Calculated properties

[r2SCAN meta-GGA] Cd3HgSeTe3 (space group Pmm2) (remark: without LO-TO splitting): highest phonon wavenumber at q = 0 (without LO–TO splitting) = 172 cm-1
[rVV10] GeBiTe3 (space group R-3), constrained to the GeSbTe3 lattice (remark: without LO-TO splitting): highest phonon wavenumber at q = 0 (without LO–TO splitting) = 266 cm-1
[HSE06 hybrid DFT] intermetallic Sr4Sc4In3Ga (space group I4mm), uniaxial [110] strain of +2% (remark: without LO-TO splitting): highest phonon wavenumber at q = 0 (without LO–TO splitting) = 232 cm-1
[PET-OMat-S (machine-learned potential)] ordered CuGa0.2Al0.8 (space group P4/mmm) (remark: without LO-TO splitting): highest phonon wavenumber at q = 0 (without LO–TO splitting) = 354 cm-1
[SevenNet-l3i5 (machine-learned potential)] ReFeAl (space group I4mm) (remark: doubtful: it relaxed to a cell whose proportions differ from the given one's by over 8%; without LO-TO splitting): highest phonon wavenumber at q = 0 (without LO–TO splitting) = 403 cm-1
[r2SCAN+U] NiSeO2 (space group P1) (remark: without LO-TO splitting): highest phonon wavenumber at q = 0 (without LO–TO splitting) = 812 cm-1
[SevenNet-l3i5 (machine-learned potential)] intermetallic CrCo5 (space group P-62m) (remark: without LO-TO splitting): highest phonon wavenumber at q = 0 (without LO–TO splitting) = 308 cm-1
[HSE06 hybrid DFT] Cd3HgS2Se2 (space group R3m), +3% biaxial strain in the (10-10) plane (remark: without LO-TO splitting): highest phonon wavenumber at q = 0 (without LO–TO splitting) = 275 cm-1